First-principles data

Compound; Symmetry; Case; Theory; Remark; Result
P4S6 (tetraphosphorus hexasulfide); P21/m, #11; -; DD-r2SCANH; -; calculated band gap 3.5 eV
pyrochlore Sn2Ta2O7; -; -; revPBE; -; E_form -2.1 eV atom⁻¹
Sr2Au4Ga3Sn; P-4m2, #115; -; r2SCAN; -; "unscreened Drude plasma energy 5.08 eV; lowest bare plasma energy over all polarisations 3.38 eV; ħω of the lowest plasmon 11.72 eV; −ε′/ε″ (633 nm) 0.71; total solar absorptance of an opaque surface 32 %; luminous transmittance T_lum for a 10 nm thin film 28 %"
Cu2InBSe4; I-4, #82; -; AMSET without the carriers' screening of phonons (r2SCAN's bands fitted to HSE06's, with spin-orbit coupling); -; "AMSET-calculated hole mobility μ_h at 600 K 22 cm²/Vs; p-type PF_max (AMSET, 600 K) 21.0 μW/(cm K²); AMSET thermopower at 600 K for 10¹⁹ cm⁻³ hole doping 451 μV/K; maximum p-type thermoelectric figure of merit at 600 K (assumed κ_L) 0.75; AMSET hole mobility along the second-best axis at 600 K 19 cm²/Vs; polar optical phonon scattering rate of holes in the pure crystal at 600 K 86.3 per ps"
V2RhAl2; I4/mmm, #139; -; r2SCAN; -; "elastic modulus c11 291 GPa; elastic modulus c12 133 GPa; elastic modulus c13 117 GPa; elastic modulus c33 297 GPa; elastic modulus c44 116 GPa; elastic modulus c66 129 GPa"
Mg2AgB3; P-3m1; (0001) surface; r2SCAN; -; surface energy 0.9 J/m²
Li2CdSiS2Te2; C2, #5; -; HSE06; -; average electron effective mass 0.22 m₀
DyCoGa5; P4/mmm, #123; -; r2SCAN; -; "optical reflectivity R at 450 nm 61 %; optical reflectivity R at 550 nm 53 %; optical reflectivity R at 633 nm 51 %; optical reflectivity R at 650 nm 52 %"
Na4Ga3Si3O12Br sodalite; -; -; r2SCAN + spin-orbit coupling; -; r2SCAN-calculated gap including spin-orbit effects 4.71 eV
HfZr4C4; C2/m; -; r2SCAN; -; atomic volume 14 A^3/atom
SrLaMnN4; P21/m, #11; -; HSE06; -; "ion-clamped dielectric constant 5.48; refractive index 2.34; Δn 0.223; reflectance R (hν < E_g) 0.161; optical polarizability 15.7 Å³ per formula unit"
KCaBr2Cl; Cmcm, #63; -; r2SCAN+rVV10; -; average electron effective mass 0.76 m₀
Ca2MnIrO6; P21/c, #14; neutral O vacancy defect; r2SCAN; -; ΔM_tot per vacancy 0.00 Bohr magnetons
CaB2C6; Fmm2, #42; temperature: 300 K; r2SCAN; -; "single-grain lattice thermal conductivity κ_l (a axis, 100 nm grain) 60 W/m-K; κ_L along b in a single 100 nm grain 6.4 W/m-K; lattice thermal conductivity along the c axis within a single 100 nm grain 53 W/m-K"
MnAu5; Cmmm, #65; -; PBEsol+SOC; -; "D(E) averaged from about 0.2 eV below to about 0.2 eV above E_F 0.378 states/eV per atom; largest single-site spin moment (m_max) 4.027 Bohr magnetons; max. abs. orbital moment on a single atom 0.019 Bohr magnetons"
RbSnTe3; P-1, #2; -; r2SCAN+rVV10; -; E_form -0.5 eV atom⁻¹
GeSiO4; Cmmm; -2% biaxial strain in the (001) plane; r2SCAN; -; "lattice parameter along the a axis 5.926 angstrom; b lattice parameter 5.990 angstrom; cell length c 2.809 angstrom; crystal density 5.485 g/cm^3; mean nearest-neighbour (NN) spacing 1.784 angstrom; shortest Ge nearest-neighbour distance 1.855 angstrom"
CsRuAgH6; Cm, #8; -; r2SCAN shifted to the HSE06 gap; -; "calculated optical absorption onset relative to E_g 1.01 eV; direct absorption onset at α = 10 μm⁻¹ 3.38 eV; direct contribution to the absorption coefficient at 589 nm 0.00 per μm; η_max of an ideal 0.5 μm thick solar cell (direct transitions only) 2.1 %"
Na3AgF6; P21/c, #14; -; r2SCAN; -; net magnetization 0.2 μB/atom
Bi2CuTaO6; P21/c; -; r2SCAN shifted to the HSE06 gap; -; "refractive index n (λ → ∞) 2.40; ion-clamped dielectric constant 5.78; RI at 589 nm 2.53; birefringence in the long-wavelength limit 0.084; refractive-index anisotropy at 589 nm 0.102; Abbe number V_d 14"
Rb2AuBr; Fm-3m, #225; with the lattice vectors of Cs2AuBr; vdW-DF3-opt2; -; lowest zone-centre optic mode frequency (negative when imaginary) 47.01 cm⁻¹
KNaSbH; P3m1, #156; -; PBEsol; -; "C13 2.47 GPa; C33 28.53 GPa; C44 2.85 GPa; ν_VRH 0.297; longitudinal sound velocity v_l (polycrystalline) 2.991 km s⁻¹; transverse elastic wave velocity in the polycrystal 1.607 km s⁻¹"
Ca2PdCu3As4; P-4m2, #115; -; r2SCAN; -; resistivity–mean free path product along the worst axis 23.4 ×10⁻¹⁶ Ω m²
BaCaVO(PO4)2; P21/c, #14; -; r2SCAN+U; -; "effective hole mass parallel to b 13 m₀; effective hole mass along a direction tilted 5° from the normal to the b–c plane 30 m₀"
Al4SiC2; Pm, #6; -; r2SCAN; -; E_form -0.1 eV atom⁻¹
BaAu2Al2; P4/nmm; -; MACE-MPA-0 (machine-learned potential); -; bulk modulus K 61 GPa
Sr4La2Bi3O2; I4/mmm, #139; -; r2SCAN+rVV10; -; "magnitude of the La quadrupole coupling constant 85.6 MHz; highest La NQR frequency 18.3 MHz; V_zz at the O nucleus -1.11 ×10²¹ V/m²; quadrupole asymmetry parameter for oxygen 0.00; magnitude of the O quadrupole coupling constant 0.689 MHz; highest O NQR frequency 0.207 MHz"
Ni6CuAl; P4/mmm, #123; -; r2SCAN; -; "μ_Cu 0.06 Bohr magnetons; μ_Al -0.03 Bohr magnetons"
Cr2Mo4O9; P-3c1; transition: Néel; HSE06 fit to orders; -; "T_N^MF (HSE06, energy mapping) 2085 K; HSE06 Weiss constant from a fit to ordered spin states -1754 K; magnon bandwidth from HSE06 energy mapping 374 meV; magnon velocity from HSE06 energy mapping 42.8 km s⁻¹"
La6RuTe5; C2/m, #12; -; r2SCAN+rVV10; -; elastic modulus c46 14.2 GPa
La3P2; R-3m, #166; neutral La vacancy defect (3-fold site), P-rich environment, 35 atoms per supercell; vdW-DF2; doubtful: it includes the strain energy of another functional's geometry; E_form 0.1 eV
SrSn(PO4)2; C2/c, #15; -; HSE06; -; "ion-clamped dielectric constant 2.68; refractive index 1.64; Δn 0.017; reflectance R (hν < E_g) 0.059; optical polarizability 13.8 Å³ per formula unit"